Simulation summary

We ran r²SCAN+rVV10 on InPbCsCl6 (P312, no. 149) and found that its cell volume (9 atoms) is 322.7 Å³ and its volume per atom is 35.85 Å³. When B3P2N (P3m1, no. 156) is calculated with HISS, the cell volume is 114.4 Å³, the number of formula units Z is 2 and the volume per atom is 9.531 Å³. We ran r²SCAN on CdAs2 (cadmium diarsenide) (I4_122, no. 98) and found that its cell volume (Z = 4) is 305.4 Å³. We ran r²SCAN on Co3Zr2Si (P6_3/mmc, no. 194) and found that its cell volume is 163.4 Å³ and its number of atoms in the cell is 12. When CdHgZn4Te6 (P3m1) is calculated with MACE-MPA-0+D3(BJ) (machine-learned potential), the cell volume is 369.1 Å³ and the number of atoms in the cell is 12. We ran r²SCAN+rVV10 on InNa5S4 (P2_12_12, no. 18) and found that its cell volume is 478.8 Å³ and its number of formula units Z is 2. When GaInO3 (P6_3/mmc, no. 194) is calculated with GGA-PBE, the cell volume (Z = 2) is 119.7 Å³. When Cr8Co3MnO16 (P-4m2, no. 115) is calculated with PBE+U, the cell volume is 306.9 Å³ and the number of formula units Z is 1.